First-principles data

When interstitial H in MgCd3S4 (space group P-43m) (in the growth that favours it most) is calculated with r2SCAN+rVV10 with HSE06 band edges, the formation energy ΔE<sub>f</sub> with the Fermi level at the center of the bandgap is 1.39 eV.
We ran r2SCAN meta-GGA on Ba<sub>6</sub>Au<sub>3</sub>In (space group #11) and found that its Ba–Au nearest-neighbor distance is 3.25 Å and its Ba–In nearest-neighbor distance is 3.66 Å.